r2SCAN predicts that RbTlSO4 (space group Cmcm) has an electron density of states mass of 0.66 m_e, an effective density of conduction states at 300 K of 1.3e+19 per cm³, a distance to the next conduction band of 0.95 eV, a hole mass of 1.2 m_e, a hole density of states mass of 2.3 m_e and an effective density of valence states at 300 K of 8.7e+19 per cm³.
r2SCAN+U shifted to the HSE06 gap predicts that FeV2O6 (space group C2/c) has a refractive index at 589 nm (at 20° from c) of 2.23, a refractive index at 589 nm (along b) of 2.40 and a refractive index at 589 nm (at 40° from a) of 2.32.
r2SCAN+U+rVV10 gives CsV(C2O4)2·6H2O (space group C2/m) a nearest neighbours (H–O) of 0.98 Å, a nearest neighbours (C–O) of 1.23 Å, a nearest neighbours (V–O) of 1.95 Å and a nearest neighbours (Cs–O) of 3.19 Å.
r2SCAN gives TiNb3V8 (space group P3m1) a bulk modulus of 186 GPa.